Calculations on AsCe₄Te₃ [I4/mmm] with r2SCAN+rVV10 yield a volume of the conventional unit cell (16 atoms) of 507.7 Å³. With r2SCAN+U+rVV10, we obtain for V2O5 [Pnma] a volume of the conventional unit cell (Z = 4) of 340.2 Å³. With PET-OMat-S (machine-learned potential), we obtain for CoMnNi₃Pt₃ [P4̄m2] a volume of the conventional unit cell of 104.8 Å³ and a number of atoms in the cell of 8. Calculations on As₂Ga₂In₅P₅ [R3m] with DFT-r2SCAN yield a volume of the conventional unit cell (hexagonal axes, 42 atoms) of 1046 Å³. Calculations on O₅TaV [Pm] with DFT-PBE yield a volume of the conventional unit cell of 90.30 Å³ and a number of formula units Z of 1. With SevenNet-l3i5 (machine-learned potential), we obtain for AlBi₂Ga [P3m1] a volume of the conventional unit cell of 133.8 Å³, a number of formula units Z of 1 and a volume per atom of 33.45 Å³. Calculations on C₂Cu₂N₂SeTe [P3m1] with SevenNet-l3i5 (machine-learned potential) yield a volume of the conventional unit cell of 342.8 Å³ and a number of atoms in the cell of 16. Calculations on La2AuN2Br [Cmmm] with DFT-r2SCAN yield a volume of the conventional unit cell (Z = 2) of 256.0 Å³. Calculations on AgCuPdO2 [I4/mmm] with DFT-r2SCAN yield a volume of the conventional unit cell of 247.4 Å³ and a number of atoms in the cell of 20. Calculations on B₃CsO₇Si [Pna2₁] with DFT-r2SCAN yield a volume of the conventional unit cell (Z = 4) of 649.0 Å³. With PET-OMat-S (machine-learned potential), we obtain for NiPd₂Sc₆Zn₃ [Cmmm] a volume of the conventional unit cell (24 atoms) of 435.1 Å³. With SevenNet-0 (machine-learned potential), we obtain for N₂TiZr [R3̄m] a volume of the conventional unit cell (hexagonal axes) of 131.6 Å³ and a number of atoms in the cell of 12.